Formula & Space group & Functional & Result \\
\hline
Cu2PdGeO5 & P2/m & r2SCAN meta-GGA & cell volume V (Z = 8) 766.1 Å³; volume per atom 10.64 Å³ \\
TbLa2Cs3Se6 & #12 & r²SCAN+rVV10 & unit-cell volume (Z = 2) 828.5 Å³ \\
VW5Al2 & P-4m2 & r2SCAN meta-GGA & cell volume V (Z = 1) 120.5 Å³; volume per atom 15.06 Å³ \\
BC & C2/m & HSE06 hybrid DFT & unit cell volume (16 atoms) 122.9 Å³; volume per atom 7.680 Å³ \\
HfNa2Se3 & #12 & r2SCAN meta-GGA & cell volume V 568.8 Å³; number of formula units Z 4; volume per atom 23.70 Å³ \\
Co2Y (Fe6CoBaO11) & - & r²SCAN+U & cell volume V (hexagonal axes) 1311 Å³; number of formula units Z 6; volume per atom 11.50 Å³ \\
Si53B & #216 & HSE06 hybrid DFT & unit cell volume (Z = 4) 4275 Å³; volume per atom 19.79 Å³ \\
Zn3PSb & #25 & DFT (PBEsol) & conventional cell volume (5 atoms) 102.8 Å³ \\
HgAgKI4 & #82 & r²SCAN+rVV10 & volume of the unit cell 643.3 Å³; number of atoms in the cell 14; volume per atom 45.95 Å³ \\
PtZn34HgTe36 & #8 & r²SCAN+rVV10 & cell volume V (144 atoms) 4065 Å³ \\
AlGaIn2S6 & #8 & SevenNet-0 (machine-learned potential) & volume of the conventional unit cell 438.4 Å³; number of formula units Z 2 \\
rock salt ZrC & #225 & DFT (PBEsol) & unit cell volume 101.9 Å³; number of atoms in the cell 8 \\
Au5Ba & #191 & r2SCAN meta-GGA & conventional cell volume 133.6 Å³; number of atoms in the cell 6; volume per atom 22.26 Å³ \\
InAl3Ga4O12 & #146 & MACE-MPA-0 (machine-learned potential) & volume of the conventional unit cell (hexagonal axes) 592.3 Å³; number of formula units Z 3 \\
ZnS3 & #115 & PET-OMat-S (machine-learned potential) & unit cell volume 74.57 Å³; number of formula units Z 1 \\
NiSb3 & Im-3 & r2SCAN meta-GGA & unit cell volume 775.4 Å³; number of formula units Z 8 \\
Mg3La2P4 & #194 & r2SCAN meta-GGA & cell volume (18 atoms) 441.9 Å³ \\
BiCoNb3 & #11 & PET-OMat-S (machine-learned potential) & conventional cell volume 189.3 Å³; number of formula units Z 2 \\
Al3GaO6 & #146 & r2SCAN meta-GGA & cell volume (hexagonal axes) 263.2 Å³; number of formula units Z 3 \\
Ta5W2 & I4/mmm & r2SCAN meta-GGA & volume of the unit cell 243.7 Å³; number of formula units Z 2 \\
Cd3S2Te & #43 & HSE06 hybrid DFT & unit cell volume (96 atoms) 2729 Å³ \\
Hf3Ru2Ir & P4/mmm & DFT (PBEsol) & unit-cell volume 100.3 Å³; number of atoms in the cell 6 \\
BaTeF & P21/c & r2SCAN meta-GGA & unit cell volume (12 atoms) 364.2 Å³ \\
BiCsGeS4 & #14 & r²SCAN+rVV10 & unit cell volume (Z = 4) 792.4 Å³ \\